Within r²SCAN, PaKN₂ in #166 is found to have an energy released on reaction with solid magnesium of 0.77 eV per Mg atom and a first-step mass gain due to Mg uptake of 5.0 %.